First-principles data

formula; space group; method; remark; total spin moment per formula unit [μB]
Pd5Ni; Cmmm, #65; PBEsol; -; 2.21
MnLuBO5; P21/c, #14; r²SCAN+U; -; 0.00
tetragonal cesium superoxide; I4/mmm, #139; revTPSS; in its own antiferromagnetic order; 0.00
MnSr2O2F2; I4/mmm, #139; BLYP; not the ground state; 3.16
In2Sc4O9; P-3, #147; r2SCAN; -; 0.00
ErNa2Cl4F; Immm, #71; r2SCAN; 4f moments left out; 0.00
ZnSmPO; R-3m, #166; r2SCAN; 4f moments left out; 0.00
Mg2Ca6N; Fm-3m, #225; r2SCAN; -; 0.95
ReNbO6; P4, #75; r²SCAN+U; -; 0.00
Al3Ba2Si; Pmm2, #25; r2SCAN; -; 0.00
FeMn2Li3O6; C2/m, #12; r²SCAN+U+rVV10; -; 0.00
RuV5Ta6; Immm, #71; r2SCAN; -; 0.28